According to PET-OMat-S (machine-learned potential), ScPd2InGa2 (P-3m1) has a ΔEf of -0.61 eV atom⁻¹. According to r2SCAN with HSE06 band edges, a Sn-for-Bi substitution in tetragonal beta-Bi2O3 (remark: further charges may be stable) has a transition level (+1/-1) above Ev of 2.12 eV and a transition level (+1/-1) below Ec of 0.56 eV. At the r²SCAN level, SrPdSnSi2 (I4mm) shows a real permittivity ε′ at 633 nm of 1.9 and an ε2 at 633 nm of 15. According to r2SCAN with HSE06 band edges, Hf5Si3 on SiGe(001) has a Schottky barrier to the conduction band of 0.585 eV and a Schottky barrier to the valence band of 0.449 eV. At the GGA-PBEsol level, GaAlP2 (P3m1) ((0001) in-plane biaxial strain of +1%) (remark: doubtful) shows an electron effective mass m* of 0.15 m_0. According to r²SCAN, La2CuIn8 (P4/mmm) has a bulk modulus B of 58 GPa. At the r²SCAN level, a (110)-oriented Y2(CN2)3 surface (C2/m) (CN2-terminated, with Y beneath) shows a direction-averaged surface stress (tensile positive) of -0.1 N/m. At the PET-OMat-S (machine-learned potential) level, TaAu (P4/mmm) shows an atomic volume of 17.6 Å3/atom. According to r2SCAN+rVV10, α-PtO2 (P63mc) has an E above hull of 73 meV per atom, an E_coh of 4.54 eV atom⁻¹, a calculated density of 10.86 g cm⁻³ and a formation energy E_f calculated with spin–orbit coupling (SOC) of -0.624 eV atom⁻¹. In experiments on PtO2 (phase not stated), the density is 10200 kg/m³ (298 K) and the formation enthalpy is -133.3 kJ/mol. According to PET-OMAD-S (machine-learned potential), Cd2MgSSe2 (P-3m1) has a ΔEf of -0.74 eV atom⁻¹. According to MGGAC, LaScOSe2 (P4/nmm) (keeping the LaInOSe2 lattice) has an electron effective mass m* of 0.55 m_0. According to PET-OMAD-S (machine-learned potential), Mg4ZnO5 (Immm) (under an applied pressure of 6 GPa) has an atomic volume of 9.1 Å3/atom.